Simulation summary

compound	symmetry	case	theory	remark	result
GeO	-	two-dimensional structure	LDA	-	ionisation energy 5.59 eV
Sn3SbTe4	I4/mmm, no. 139	-	r2SCAN+rVV10	-	Fermi-level DOS projected onto Sn 5s orbitals (per eV per Sn atom) 0.021; Fermi-level DOS projected onto Sn 5p orbitals (per eV per Sn atom) 0.26; Fermi-level DOS projected onto Sb 5s orbitals (per eV per Sb atom) 0.012; Fermi-level DOS projected onto Sb 5p orbitals (per eV per Sb atom) 1.06; Fermi-level DOS projected onto Te 5s orbitals (per eV per Te atom) 0.044; Fermi-level DOS projected onto Te 5p orbitals (per eV per Te atom) 0.098
Nb4RbBr11	Pmma, no. 51	-	r2SCAN+rVV10	-	energy above the ground-state hull 3 meV/atom; cohesive energy 3.98 eV per atom; density 5.21 g/cm³
VZn3Ga3	R-3m	-	HSEsol	-	bulk modulus B0 110 GPa
ZnPd2Ag	P4/mmm, no. 123	starting from the P4/mmm structure	LDA	-	isotropic aggregate VS 2.158 km/s; Debye temperature ΘD from the average sound velocity 298.9 K
VCuRb2S4	Fddd, no. 70	p-type carriers	r2SCAN with spin–orbit coupling	The undoped crystal's own electrons and holes change the coefficient by 10 μV/K or more up to 10¹⁸ per cm³ at 900 K, and the second set's often at heavier doping and lower temperature too. Those values hang on the gap, and on giving electrons and holes the same relaxation time. r2SCAN usually makes a gap too narrow	thermoelectric power at 300 K and a carrier density of 1e+18 cm⁻³ 704 uV/K; thermoelectric power at 300 K and a carrier density of 1e+19 cm⁻³ 506 uV/K; thermoelectric power at 300 K and a carrier density of 1e+20 cm⁻³ 309 uV/K; thermoelectric power at 300 K and a carrier density of 1e+21 cm⁻³ 119 uV/K
amorphous 28.4Ta2O5·49.6SiO2·13.5Al2O3·8.5SrO	-	-	r2SCAN	a learned potential made the glass	ΔEf -2.996 eV per atom
MgHg3Se4	P-43m	holes	HSE06 with spin–orbit coupling	-	thermoelectric power at 600 K and a carrier density of 1e+18 cm⁻³ 604 uV/K; thermoelectric power at 600 K and a carrier density of 1e+19 cm⁻³ 414 uV/K; thermoelectric power at 600 K and a carrier density of 1e+20 cm⁻³ 226 uV/K; thermoelectric power at 600 K and a carrier density of 1e+21 cm⁻³ 94 uV/K
AgZnGaS3	Cm	-	r2SCAN	signs depend on the cell's orientation	linear EO (Pockels) coefficient r42 1.07 pm/V; linear EO (Pockels) coefficient r23 0.66 pm/V; linear EO (Pockels) coefficient r62 -0.42 pm/V; linear EO (Pockels) coefficient r21 -0.30 pm/V
Li3SbSe3S	Cm	-	PET-MAD-S 1.6 (machine-learned potential)	-	frequency of the lowest Γ-point optical mode (negative values denote imaginary frequencies) 62.85 cm-1
ZrTlCsF6	P312, no. 149	-	r2SCAN	without LO-TO splitting	ω_max(Γ) 563 cm-1
I4/mmm In(110) on Pm-3m LaAlO3(100)	-	-	r2SCAN+rVV10	this method failed a lab check: work of separation	ideal work of separation 0.92 J m-2
CeSrNa2Te4	P2/m, no. 10	-	r2SCAN shifted to the HSE06 gap with spin–orbit coupling	-	long-wavelength limit of the optical refractive index n∞ 2.69; ε∞ 7.22; RI at 589 nm 2.99; optical birefringence (λ → ∞) 0.246; 589 nm birefringence 0.324; direct optical absorption onset E_onset at 1 μm⁻¹ 1.38 eV
MoZrN	P4/nmm, no. 129	-	HSE06	-	electronic DOS in a window of about ±0.2 eV centered on the Fermi energy 0.310 states/eV per atom
GaTi2B2	Cmmm, no. 65	-	r2SCAN	-	formation energy from the elements -0.81 eV per atom
C20H30N2O6P2	P-1, no. 2	-	r2SCAN+rVV10	-	bulk modulus B0 14 GPa